First-principles data

Within r2SCAN meta-GGA, ZrHfSi$_{2}$O$_{8}$ (space group I-4m2) (T = 300 K) is found to have a cubic-to-harmonic force ratio in percent at classical thermal displacements of 12, a percentage of the inverse lifetime of heat-carrying phonons due to four-phonon collisions of 3 and a Wigner coherence term as a percentage of total κ$_{L}$ of 2. Bi$_{3}$LuO$_{6}$ (space group R-3) was studied in r2SCAN meta-GGA, where its mean atoms-in-molecules (AIM) basin volume for Lu equals 11.8 Å³, its mean atoms-in-molecules (AIM) basin volume for Bi equals 20.6 Å³ and its mean atoms-in-molecules (AIM) basin volume for O equals 15.9 Å³. Within r2SCAN meta-GGA, NbRbF$_{6}$ (space group R-3) is found to have a square root of the c-axis mean-square displacement (MSD) of Rb at 298 K of 0.174 angstrom, a r.m.s. amplitude of thermal vibration of Rb transverse to the c-axis at T = 298 K of 0.168 angstrom, a square root of the c-axis mean-square displacement (MSD) of Nb at 298 K of 0.151 angstrom, a r.m.s. amplitude of thermal vibration of Nb transverse to the c-axis at T = 298 K of 0.136 angstrom, a square root of the c-axis mean-square displacement (MSD) of F at 298 K of 0.212 angstrom and a r.m.s. amplitude of thermal vibration of F transverse to the c-axis at T = 298 K of 0.185 angstrom. Within B1WC, ReTe$_{2}$Cl$_{12}$ (space group P-1) (under uniaxial strain of -2.4% in the [001] direction) is found to have a calculated VBM–CBM gap of 2.11 eV. Zn$_{3}$Rh$_{2}$Ni (space group P-3m1) was studied in r²SCAN+rVV10, where its theoretical density equals 10.10 g/cm3, its energy above the lowest-energy combination of other phases equals 0 meV/atom, its cohesive energy equals 3.99 eV/atom and its density of states at the Fermi level equals 0.40 per eV per atom. CaPtGe2 (space group Immm) was studied in r²SCAN+SOC (remark: The undoped crystal's own electrons and holes change the coefficient by 10 μV/K or more up to 10²¹ per cm³ at 300 K, up to 10²¹ at 600 K and up to 10²¹ at 900 K, and the second set's often at heavier doping and lower temperature too. Those values, of which some even have their sign reversed, hang on the overlap, and on giving electrons and holes the same relaxation time. HSE06 gives these bands no gap), where its intrinsic Seebeck coefficient along the c axis at 300 K equals -15 uV/K, its intrinsic Seebeck coefficient along the c axis at 600 K equals -25 uV/K and its intrinsic Seebeck coefficient along the c axis at 900 K equals -33 uV/K. IrNiO$_{4}$ (space group P2/c) was studied in r²SCAN+U, where its absolute value of the spin moment μ$_{S}$ at the Ni site (SOC included) equals 1.52 Bohr magnetons and its absolute value of the spin moment μ$_{S}$ at the Ir site (SOC included) equals 0.73 Bohr magnetons. SrLaSbTe (space group R3m) was studied in r²SCAN+rVV10 shifted to the HSE06 gap, where its n(0) equals 3.01, its ε$_{∞}$ equals 9.04, its real part of the complex refractive index at 589 nm equals 3.52, its long-wavelength Δn equals 0.119, its birefringence at 589 nm equals 0.125 and its direct absorption edge (α = 1 μm⁻¹) equals 1.47 eV. Within r2SCAN meta-GGA, InPtMg$_{3}$ (space group C2/m) is found to have a mean Bader effective charge Q$_{B}$ of Mg of 1.49 e, a mean Bader effective charge Q$_{B}$ of Pt of -2.90 e and a mean Bader effective charge Q$_{B}$ of In of -1.58 e. Within r2SCAN meta-GGA, TiNb3Mo (space group Cm) is found to have an elastic stiffness C44 of 55.8 GPa, an elastic stiffness C55 of 60.5 GPa, an elastic stiffness C66 of 35.6 GPa, an elastic stiffness C15 of 5.0 GPa, an elastic stiffness C25 of -14.0 GPa and an elastic stiffness C35 of 6.7 GPa. Within r2SCAN meta-GGA, Zn$_{2}$Pt$_{2}$La (space group I4/mmm) is found to have an elastic stiffness C11 of 142 GPa, an elastic stiffness C12 of 89.6 GPa, an elastic stiffness C13 of 110 GPa, an elastic stiffness C33 of 160 GPa, an elastic stiffness C44 of 25.5 GPa and an elastic stiffness C66 of 14.8 GPa. BaCu3 (space group R-3m) was studied in DFT (PBEsol), where its calculated VBM–CBM gap equals 0.00 eV. Within r2SCAN meta-GGA, In$_{2}$AgSr$_{2}$ (space group C2/m) is found to have an elastic stiffness C46 of 1.5 GPa. the Hf(0001)/β-gallia-type Al$_{2}$O$_{3}$(100) interface was studied in r²SCAN+rVV10 (remark: this method failed its lab check), where its work of interfacial separation per unit area equals 1.34 J/m^2, its min(W$_{sep}$, 2γ_metal) equals 1.34 J/m^2 and its Young–Dupré contact angle equals 112 degrees. Zn$_{5}$Ni$_{2}$La (space group Immm) was studied in r2SCAN meta-GGA, where its intensity reflection coefficient at 450 nm equals 57 %, its intensity reflection coefficient at 550 nm equals 59 %, its intensity reflection coefficient at 633 nm equals 67 % and its intensity reflection coefficient at 650 nm equals 68 %. Within r²SCAN+rVV10, I41md NbAs(103) on Fddd Ag2SeO4(111) is found to have a minimum distance across the interface d$_{min}$ of 2.19 angstrom and an interfacial dipole of 0.05 eV. Be$_{2}$MgP$_{2}$ (space group P-3m1) was studied in r²SCAN+rVV10, where its bulk elastic modulus equals 95 GPa. Within HSE06 hybrid DFT, Sn$_{5}$P$_{6}$O$_{24}$ (space group R-3) is found to have an ε$_{∞}$ of 2.84, a refractive index n of 1.68, a birefringence of 0.029, a below-gap reflectance of 0.065 and an electronic part of the polarisability (α$_{el}$) of 42.5 Å³ per formula unit. PdCs$_{2}$H$_{6}$ (space group Fm-3m) was studied in r2SCAN meta-GGA, where its magnetic moment per atom equals 0.00 μB/atom. Within r2SCAN meta-GGA, Rh$_{3}$Sm$_{2}$Ge$_{5}$ (space group Ibam) is found to have a total mag. moment w/o 4f contribution of 0.00 μB per formula unit. Ga$_{2}$Ni$_{3}$Sc (space group P6$_{3}$/mmc) (under uniaxial strain of -2% in the [0001] direction) was studied in HISS+SOC, where its calculated VBM–CBM gap equals 0.00 eV. Within HSE06 hybrid DFT, Mg$_{4}$TeSe$_{3}$ (space group Pm-3m) (+2% equibiaxial strain in (111), other strain components zero) is found to have a lowest optical phonon frequency at Γ (imaginary shown as negative) of 52.72 cm^-1. Within vdW-DF2, Ru$_{3}$PtZr$_{2}$Si$_{4}$ (space group P-4m2) is found to have a volume of 16.9 A^3/atom. Pt$_{4}$Pd$_{3}$Ir (space group I4/mmm) was studied in r2SCAN meta-GGA, where its ε$_{2}$^inter(3 eV) equals 11 and its ε$_{2}$^inter(5 eV) equals 4.4.